Simulation summary

According to r2SCAN+rVV10, C8H14N2O7S2 (P2/c) has an E_above_hull of 315 meV per atom, an atomisation energy per atom of 4.34 eV/atom and a crystallographic density D_x of 1.59 g/cm^3.

At the r2SCAN+rVV10 level, Br12HgMg5 (C2/m, no. 12) shows an E_above_hull of 10 meV per atom, an atomisation energy per atom of 3.04 eV/atom, a crystallographic density D_x of 4.37 g/cm^3 and a formation enthalpy with spin-orbit coupling of -1.501 eV/atom.

At the r2SCAN+U level, CuO7P2Pd (C2/c, no. 15) shows an E_above_hull of 0.0 meV per atom and a crystallographic density D_x of 4.26 g/cm^3.

According to r2SCAN+rVV10, C6H16Br4Cu2N2 (P21/c) has an E_above_hull of 77 meV per atom, an atomisation energy per atom of 3.88 eV/atom and a crystallographic density D_x of 2.88 g/cm^3.